Simulation summary

crystal, space group, theory, result
Fr3P2, No. 15, r²SCAN+rVV10, Bader partial charge averaged over Fr sites 0.68 e; Bader partial charge averaged over P sites -1.02 e
La5Sb2Te2, No. 64, r²SCAN+rVV10, Bader partial charge averaged over La sites 1.28 e; Bader partial charge averaged over Sb sites -1.69 e; Bader partial charge averaged over Te sites -1.52 e
Sc2MnSn2, No. 12, r2SCAN, Bader partial charge averaged over Sc sites 1.46 e; Bader partial charge averaged over Mn sites -0.08 e; Bader partial charge averaged over Sn sites -1.42 e
Mg2HfZr, No. 11, r2SCAN, Bader partial charge averaged over Mg sites 0.51 e; Bader partial charge averaged over Hf sites -1.02 e; Bader partial charge averaged over Zr sites -0.01 e
Y2Rh2Al, C2/c, r2SCAN, Bader partial charge averaged over Y sites 1.63 e; Bader partial charge averaged over Rh sites -2.16 e; Bader partial charge averaged over Al sites 1.08 e
LaTa2O5N, No. 7, r2SCAN, Bader partial charge averaged over La sites 2.21 e; Bader partial charge averaged over Ta sites 2.93 e; Bader partial charge averaged over O sites -1.30 e; Bader partial charge averaged over N sites -1.54 e
C12H16Br2N2Na2O7S2, No. 5, r²SCAN+rVV10, Bader partial charge averaged over Br sites 0.08 e
As2Se2S, No. 160, r²SCAN+rVV10, Bader partial charge averaged over As sites 0.70 e; Bader partial charge averaged over Se sites -0.42 e; Bader partial charge averaged over S sites -0.56 e
Fr3P2Cl9, No. 164, r²SCAN+rVV10, Bader partial charge averaged over Fr sites 0.89 e; Bader partial charge averaged over P sites 1.27 e; Bader partial charge averaged over Cl sites -0.58 e
SrAgTe2S4, No. 121, r2SCAN, Bader partial charge averaged over Ag sites 0.43 e; Bader partial charge averaged over Sr sites 1.59 e; Bader partial charge averaged over Te sites 0.70 e; Bader partial charge averaged over S sites -0.86 e
Ca6Au5In, Cmmm, r2SCAN, Bader partial charge averaged over Ca sites 1.38 e; Bader partial charge averaged over Au sites -1.45 e; Bader partial charge averaged over In sites -1.00 e
Cu4HfS4, I-42m, r2SCAN, Bader partial charge averaged over Cu sites 0.47 e; Bader partial charge averaged over Hf sites 1.90 e; Bader partial charge averaged over S sites -0.95 e